Simulation summary

With r2SCAN meta-GGA, we obtain for α-lanthanum dicarbide a CIELAB lightness of 82, a CIE a* of 3, a b* value of 69 and a C* (CIELAB color) of 69.